We ran r2SCAN on a neutral missing indium atom in Zr2InN MAX phase (indium-rich environment) and found that its unrelaxed formation energy is 2.76 eV.

We ran r2SCAN on a neutral missing terbium atom in TbMgNi in Cmcm, No. 63 (terbium-rich environment) (remark: ends as Ni on Tb's site beside a vacancy of Ni) and found that its unrelaxed formation energy is 3.67 eV and its change of net moment without 4f moments is 0.0 μB.

We ran r2SCAN on a neutral missing platinum atom in Ba5Pt2O9 in P321, No. 150 (under Pt-rich growth conditions, lattice site 2d (1/3, 2/3, 0.9)) and found that its unrelaxed formation energy is 6.73 eV and its change of net moment is 4 μB.

When a neutral missing titanium atom in LaTiGe in P4/nmm, No. 129 (titanium-rich environment) is calculated with r2SCAN, the unrelaxed formation energy is 2.16 eV and the change of net moment is 1.8 μB.

When a neutral missing yttrium atom in rock-salt yttrium antimonide in Fm-3m, No. 225 (yttrium-rich environment) is calculated with r²SCAN+rVV10, the unrelaxed formation energy is 5.46 eV.

We ran r2SCAN on a neutral missing nitrogen atom in AlTi3N4 in Pm-3m, No. 221 (1b site (0.5, 0.5, 0.5), under N-rich conditions) and found that its unrelaxed formation energy is 2.86 eV and its change of net moment is 0.0 μB.

When a neutral missing hafnium atom in HfMn in Fd-3m, No. 227 (hafnium-rich environment) is calculated with r2SCAN, the unrelaxed formation energy is 3.56 eV and the change of net moment is 0.7 μB.

When a neutral missing molybdenum atom in scheelite-type calcium molybdate (molybdenum-rich environment) is calculated with r2SCAN, the unrelaxed formation energy is 18.17 eV and the change of net moment is 2 μB.

When a neutral missing aluminum atom in BaNi2Al9 in P6/mmm, No. 191 (aluminum-rich environment, lattice site 3f at (x, y, z) = (0.5, 0, 0)) is calculated with r2SCAN, the unrelaxed formation energy is 0.90 eV and the change of net moment is 0.0 μB.

We ran r2SCAN on a neutral C vacancy in Y2Cr2C3 in C2/m (site 2a at 0 0 0, C-rich) and found that its unrelaxed formation energy is 1.91 eV and its change of net moment is 5.8 μB.

We ran r2SCAN on a neutral missing gold atom in Ni3AuSi6 in R-3m, No. 166 (gold-rich environment) and found that its unrelaxed formation energy is 1.34 eV and its change of net moment is 0.0 μB.

We ran r2SCAN on a neutral missing oxygen atom in T-lanthanum cuprate in I4/mmm, No. 139 (4c position, (x, y, z) = (0, 0.5, 0), oxygen-rich environment) (remark: Another defect let the crystal relax to a form that is 3 meV per atom lower, so the crystal is unstable at 0 K, and these numbers are for the undistorted form) and found that its unrelaxed formation energy is 3.78 eV and its change of net moment is 0.0 μB.

When a neutral missing silicon atom in wurtzite-stannite Cu2HgSiS4 (silicon-rich environment) is calculated with r2SCAN, the unrelaxed formation energy is 4.85 eV.

When a neutral B vacancy in Fe4Al3B2 in P4/mmm (B-rich) is calculated with r2SCAN, the unrelaxed formation energy is 2.17 eV and the change of net moment is 0.0 μB.

When a neutral Sc vacancy in L12 ScPt3 in Pm-3m (Sc-rich) is calculated with r2SCAN, the unrelaxed formation energy is 5.57 eV and the change of net moment is 0.0 μB.

When a neutral missing oxygen atom in Ca2Nb2O7 (calcium pyroniobate) in Fd-3m, No. 227 (lattice site 8a (0.12 0.12 0.12), μ_O at the O-rich limit) is calculated with r2SCAN, the unrelaxed formation energy is 6.01 eV.

We ran r2SCAN on a neutral missing gallium atom in perovskite neodymium gallate (gallium-rich environment) and found that its unrelaxed formation energy is 10.63 eV and its change of net moment without 4f moments is 1 μB.

When a neutral missing aluminum atom in Ag2GaAlTe4 in I-4, No. 82 (aluminum-rich environment) is calculated with r²SCAN+rVV10, the unrelaxed formation energy is 3.61 eV.

When a neutral missing iron atom in μ-Nb6Fe7 (lattice site 3a (0 0 0), μ_Fe at the Fe-rich limit) is calculated with r2SCAN, the unrelaxed formation energy is 2.64 eV and the change of net moment is 3.7 μB.

When a neutral missing oxygen atom in calcium metagermanate perovskite in Pnma, No. 62 (4c position, (x, y, z) = (0.49, 0.25, 0.57), oxygen-rich environment) is calculated with r2SCAN, the unrelaxed formation energy is 5.13 eV and the change of net moment is 0.0 μB.

We ran r2SCAN on a neutral missing tellurium atom in double perovskite strontium copper tellurate (tellurium-rich environment) and found that its unrelaxed formation energy is 11.91 eV and its change of net moment is 2 μB.

When a neutral missing oxygen atom in BaNd2O4 in Pnma, No. 62 (4c position, (x, y, z) = (0.38, 0.25, 0.52), oxygen-rich environment) is calculated with r2SCAN, the unrelaxed formation energy is 6.85 eV and the change of net moment without 4f moments is 0.0 μB.

We ran r²SCAN+rVV10 on a neutral missing arsenic atom in chalcopyrite zinc tin arsenide in I-42d, No. 122 (arsenic-rich environment) and found that its unrelaxed formation energy is 2.79 eV and its change of net moment is 0.8 μB.

When a neutral missing zinc atom in perovskite zinc metagermanate in Pnma, No. 62 (zinc-rich environment) is calculated with r2SCAN, the unrelaxed formation energy is 7.08 eV.

When a neutral Al vacancy in Ti2AlC in R-3m (Al-rich) is calculated with r2SCAN, the unrelaxed formation energy is 2.36 eV and the change of net moment is 0.0 μB.

We ran r2SCAN on a neutral O vacancy in Sr2Ta2O7 in Cmcm (site 4c at 0 0.65 0.25, O-rich) and found that its unrelaxed formation energy is 6.64 eV and its change of net moment is 0.0 μB.

We ran r²SCAN+rVV10 on a neutral missing lanthanum atom in antiperovskite La3InN in Pm-3m, No. 221 (lanthanum-rich environment) and found that its unrelaxed formation energy is 3.33 eV.

We ran r2SCAN on a neutral Sn vacancy in Ba3Al2Sn2 in Immm (Sn-rich) and found that its unrelaxed formation energy is 2.99 eV.

When a neutral missing silicon atom in ZnSiF6 (zinc hexafluorosilicate) in P-31c, No. 163 (silicon-rich environment) is calculated with r2SCAN, the unrelaxed formation energy is 21.11 eV and the change of net moment is 2 μB.

When a neutral missing nitrogen atom in ordered Ga0.125Al0.875N in Cm, No. 8 (4b site (0.15, 0.25, 0.17), under N-rich conditions) is calculated with r2SCAN, the unrelaxed formation energy is 6.00 eV and the change of net moment is 1 μB.

When a neutral missing nickel atom in Ca6Ni2Ag in Immm, No. 71 (4g (0, 0.12, 0), nickel-rich growth) is calculated with r2SCAN, the unrelaxed formation energy is 0.52 eV and the change of net moment is 0.0 μB.

When a neutral P vacancy in BaCoP2O7 in P-1 (site 2i at 0.29 0.69 0.9, P-rich) is calculated with r²SCAN+U, the unrelaxed formation energy is 16.07 eV and the change of net moment is 1 μB.